r2SCAN run on hexagonal SrReH₉ (space group P6₃/mmc, No. 194) finished: in-plane (ab) electron effective mass = 1.7 mₑ, c-axis electron effective mass = 1.1 mₑ
r2SCAN+rVV10 run on BiSb2Te4 (space group R-3m), (10-11) surface, ending in Te over Sb, Te and Bi finished: shift of the outer Te atoms toward the vacuum, relative to the slab midplane = -0.66 Å
r2SCAN run on rhombohedral Sc₂InP (space group R3̄m, No. 166) finished: interband part of Im ε(ω) at a photon energy of 0.5 eV = 11, interband part of Im ε(ω) at a photon energy of 0.75 eV = 12, interband part of Im ε(ω) at a photon energy of 1 eV = 14, interband part of Im ε(ω) at a photon energy of 1.25 eV = 19, interband part of Im ε(ω) at a photon energy of 1.5 eV = 16, interband part of Im ε(ω) at a photon energy of 2 eV = 16
r2SCAN run on tetragonal Mg₄RhAg (space group P4/mmm, No. 123) finished: cell volume per atom = 18 A^3/atom
r2SCAN run on rhombohedral Sc₈Si₃Te₄S (space group R3̄m, No. 166) finished: bulk modulus = 75 GPa
r2SCAN run on Ca2Ir3GaGe4 (space group P-4m2) finished: intraband plasma frequency = 4.53 eV, root-mean-square Fermi velocity = 5.25 ×10⁵ m/s, ρ_0 × λ = 13.2 ×10⁻¹⁶ Ω m², plasma frequency along the direction where it is lowest = 2.82 eV, maximum Drude plasma frequency = 5.18 eV, electrical resistivity times electron mean free path (ρ·λ) for transport along the best axis = 10.1 ×10⁻¹⁶ Ω m²
r2SCAN run on orthorhombic BaAu₂PbTe₄ (space group I222, No. 23) finished: ρ = 7.228 g/cm³, ⟨d_NN⟩ = 2.779 Å, lattice constant a = 7.467 Å, b lattice parameter = 8.590 Å, cell length c = 8.947 Å, average distance from the Pb site to its 4 nearest neighbors = 2.895 Å
r2SCAN run on triclinic Ag₄SiGeS₆ (space group P1, No. 1) finished: maximum distance from S to its first-shell neighbors = 2.617 Å
r2SCAN run on tetragonal YMg₃Zn₄ (space group P4/mmm, No. 123) finished: ρλ figure of merit along the worst transport axis = 15.7 ×10⁻¹⁶ Ω m²
r2SCAN run on Ti4Mo3Ga (space group Pmmm) finished: absorption cross section per unit volume of a small sphere in water from 400 to 700 nm = 12 μm²/μm³, absorption cross section per unit volume of a small sphere in water from 700 to 1350 nm = 4.4 μm²/μm³
r2SCAN run on orthorhombic Zr₄In (space group Imma, No. 74) finished: interband part of Im ε(ω) at a photon energy of 3 eV = 15, interband part of Im ε(ω) at a photon energy of 5 eV = 7.6
HSE06 run on GaAs, Ga_As-O_As (remark: another spin is within 0.1 eV) finished: total magnetisation (charge state +1) = 0 μB